Compound & Symmetry & Theory & net spin moment [μ_B/atom] \\
\hline
Mn2Co4AlSi & R-3m & DFT (r2SCAN) & 1.1 \\
Nb-Rh-Pd compound Nb$_6$RhPd & P4/mmm, no. 123 & DFT (r2SCAN) & 0.0 \\